First-principles data

Formula, Space group, Method, Volume of the unit cell (Z = 2) [Å³], Volume per atom [Å³]
CoSb2, Pnnm, DFT-r2SCAN, 120.7, 20.12